Crystal	Symmetry	measured	Functional	Result
Ca2RhGe2	#12	-	DFT (r2SCAN)	hull distance 9 meV atom⁻¹; cohesive energy (E_coh) 4.27 eV per atom; electronic density of states at the Fermi level N(EF) 0.38 per eV per atom; unenhanced Sommerfeld coefficient γ 4.45 mJ/(mol K²); crystal density 5.07 g/cc
La2Au3GaAl4	P-4m2	-	DFT (r2SCAN)	hull distance 0.0 meV atom⁻¹; cohesive energy (E_coh) 4.33 eV per atom; electronic density of states at the Fermi level N(EF) 0.37 per eV per atom; unenhanced Sommerfeld coefficient γ 8.7 mJ/(mol K²); crystal density 8.41 g/cc; ΔEf with SOC -0.828 eV per atom
GaTeCl	#58	-	r²SCAN+rVV10	vibrational entropy S_vib at T = 50 K 19.2 J/(mol K); vibrational entropy S_vib at T = 100 K 48.0 J/(mol K); vibrational entropy S_vib at T = 200 K 89.4 J/(mol K); vibrational entropy S_vib at T = 298 K 117.0 J/(mol K); vibrational entropy S_vib at T = 600 K 167.7 J/(mol K); vibrational entropy S_vib at T = 1000 K 205.5 J/(mol K)
CaPd4P2	P42/mnm	-	DFT (r2SCAN)	hull distance 36 meV atom⁻¹; cohesive energy (E_coh) 4.39 eV per atom; electronic density of states at the Fermi level N(EF) 0.53 per eV per atom; unenhanced Sommerfeld coefficient γ 8.68 mJ/(mol K²); crystal density 7.80 g/cc
ordered YbIn1.5Ga0.5	#156	-	DFT (r2SCAN)	hull distance 25 meV atom⁻¹; cohesive energy (E_coh) 2.92 eV per atom; electronic density of states at the Fermi level N(EF) 0.30 per eV per atom; unenhanced Sommerfeld coefficient γ 2.10 mJ/(mol K²); crystal density 8.51 g/cc; ΔEf with SOC -0.573 eV per atom
HfPdIn	#189	-	DFT (r2SCAN)	hull distance 9 meV atom⁻¹; cohesive energy (E_coh) 4.89 eV per atom; electronic density of states at the Fermi level N(EF) 0.37 per eV per atom; unenhanced Sommerfeld coefficient γ 2.64 mJ/(mol K²); crystal density 11.62 g/cc; ΔEf with SOC -0.601 eV per atom
ZrFe2Al	Immm	-	PBEsol+DMFT	electronic specific heat coefficient Cel/T 25.024 mJ/(mol K²)
Y2Ta2GeSi	#99	-	DFT (r2SCAN)	hull distance 45 meV atom⁻¹; cohesive energy (E_coh) 6.14 eV per atom; electronic density of states at the Fermi level N(EF) 0.31 per eV per atom; unenhanced Sommerfeld coefficient γ 4.38 mJ/(mol K²); crystal density 8.48 g/cc; ΔEf with SOC -0.689 eV per atom
CaCuGeO4·H2O	#14	-	DFT (r2SCAN)	CV,m at 50 K 21 J/(mol K); CV,m at 100 K 67 J/(mol K); CV,m at 200 K 127 J/(mol K); CV,m at 298 K 161 J/(mol K); CV,m at 600 K 206 J/(mol K); CV,m at 1000 K 225 J/(mol K)
Sr2Pd3PtGa4	#115	-	DFT (r2SCAN)	hull distance 32 meV atom⁻¹; cohesive energy (E_coh) 4.08 eV per atom; electronic density of states at the Fermi level N(EF) 0.49 per eV per atom; unenhanced Sommerfeld coefficient γ 11.6 mJ/(mol K²); crystal density 8.08 g/cc; ΔEf with SOC -0.781 eV per atom
Ba3YSn2O9	#164	-	DFT (r2SCAN)	hull distance 37 meV atom⁻¹; cohesive energy (E_coh) 5.48 eV per atom; electronic density of states at the Fermi level N(EF) 0.39 per eV per atom; unenhanced Sommerfeld coefficient γ 14.0 mJ/(mol K²); crystal density 6.47 g/cc; ΔEf with SOC -2.655 eV per atom
TaFe2Ir	#123	-	DFT (r2SCAN)	hull distance 101 meV atom⁻¹; cohesive energy (E_coh) 6.33 eV per atom; electronic density of states at the Fermi level N(EF) 0.59 per eV per atom; unenhanced Sommerfeld coefficient γ 5.60 mJ/(mol K²); crystal density 14.76 g/cc; ΔEf with SOC -0.231 eV per atom
Ca2Ag3ZnAl4	P-4m2	-	DFT (r2SCAN)	hull distance 56 meV atom⁻¹; cohesive energy (E_coh) 3.11 eV per atom; electronic density of states at the Fermi level N(EF) 0.40 per eV per atom; unenhanced Sommerfeld coefficient γ 9.5 mJ/(mol K²); crystal density 4.71 g/cc
KAm2Br6	#162	-	r²SCAN+rVV10	hull distance 32 meV atom⁻¹; cohesive energy (E_coh) 3.66 eV per atom; electronic density of states at the Fermi level N(EF) 0.57 per eV per atom; unenhanced Sommerfeld coefficient γ 11.97 mJ/(mol K²); crystal density 4.97 g/cc; ΔEf with SOC -1.973 eV per atom
Ba2PdCu3Sb4	P-4m2	-	DFT (r2SCAN)	hull distance 29 meV atom⁻¹; cohesive energy (E_coh) 3.61 eV per atom; electronic density of states at the Fermi level N(EF) 0.39 per eV per atom; unenhanced Sommerfeld coefficient γ 9.3 mJ/(mol K²); crystal density 7.36 g/cc; ΔEf with SOC -0.607 eV per atom
Ga3Bi	Pm-3m	-	DFT (r2SCAN)	hull distance 257 meV atom⁻¹; cohesive energy (E_coh) 2.46 eV per atom; electronic density of states at the Fermi level N(EF) 0.44 per eV per atom; unenhanced Sommerfeld coefficient γ 4.12 mJ/(mol K²); crystal density 7.70 g/cc; ΔEf with SOC 0.257 eV per atom
W2Co3Pt4	#12	-	PBEsol+DMFT	electronic specific heat coefficient Cel/T 43.137 mJ/(mol K²)
Y3Pt4Sn4	#71	-	DFT (r2SCAN)	hull distance 175 meV atom⁻¹; cohesive energy (E_coh) 5.28 eV per atom; electronic density of states at the Fermi level N(EF) 0.40 per eV per atom; unenhanced Sommerfeld coefficient γ 10.3 mJ/(mol K²); crystal density 10.45 g/cc; ΔEf with SOC -0.879 eV per atom
AgBiO3	#148	density = 8.18 g/cm³ (ilmenite-type, 296 K, from unit cell, neutron powder diffraction)	DFT (r2SCAN)	hull distance 61 meV atom⁻¹; cohesive energy (E_coh) 3.40 eV per atom; electronic density of states at the Fermi level N(EF) 0.15 per eV per atom; unenhanced Sommerfeld coefficient γ 1.80 mJ/(mol K²); crystal density 8.23 g/cc; ΔEf with SOC -0.569 eV per atom
AlB2-type CrB2	-	Sommerfeld coefficient = 13.59 mJ/(mol K²)	PBEsol+DMFT	electronic specific heat coefficient Cel/T 17.976 mJ/(mol K²)
Tl3FeO6	#36	-	DFT (r2SCAN)	hull distance 75 meV atom⁻¹; cohesive energy (E_coh) 3.73 eV per atom; electronic density of states at the Fermi level N(EF) 0.04 per eV per atom; unenhanced Sommerfeld coefficient γ 0.9 mJ/(mol K²); crystal density 9.31 g/cc; ΔEf with SOC -0.904 eV per atom
KCuZrS3	#63	-	DFT (r2SCAN)	vibrational entropy S_vib at T = 50 K 19.8 J/(mol K); vibrational entropy S_vib at T = 100 K 63.0 J/(mol K); vibrational entropy S_vib at T = 200 K 138.0 J/(mol K); vibrational entropy S_vib at T = 298 K 191.4 J/(mol K); vibrational entropy S_vib at T = 600 K 291.0 J/(mol K); vibrational entropy S_vib at T = 1000 K 366.6 J/(mol K)
CuFeSb	#129	-	PBEsol+DMFT	electronic specific heat coefficient Cel/T 35.10 mJ/(mol K²)
LaYC4	C2/m	-	DFT (r2SCAN)	hull distance 38 meV atom⁻¹; cohesive energy (E_coh) 6.75 eV per atom; electronic density of states at the Fermi level N(EF) 0.29 per eV per atom; unenhanced Sommerfeld coefficient γ 4.14 mJ/(mol K²); crystal density 4.94 g/cc